Computed values

Task: estimate the r²SCAN with HSE06 band edges result for Si on Al's site in K2LiAlP2 (Ibam) (in the growth that favours it most).
Answer: formation energy with the Fermi level at midgap 0.33 eV

Task: estimate the r²SCAN with HSE06 band edges result for O vacancy in Bi6O8S (R-3) (site 6c at 0 0 0.4, in the growth that favours it most) (remark: further charges may be stable; The perfect crystal gains by a distortion that a defect or a carrier set off in another calculation, so it is probably unstable at 0 K, and these numbers are for the undistorted form).
Answer: formation energy with the Fermi level at midgap -0.54 eV

Task: estimate the r²SCAN+rVV10 with HSE06 band edges result for nitrogen on the selenium site in trigonal molybdenum sulfoselenide (MoSeS) (P-3m1, #164) (in the growth regime where the defect forms most readily).
Answer: formation energy with the Fermi level at midgap 0.99 eV

Task: estimate the r²SCAN+rVV10 with HSE06 band edges result for nitrogen on the oxygen site in triclinic dipotassium sodium citrate (C6H5K2NaO7) (P-1, #2) (chemical potentials from equilibrium with the compound's decomposition products, position 2i, (x, y, z) = (0.41, 0.09, 0.2)).
Answer: formation energy with the Fermi level at midgap 2.40 eV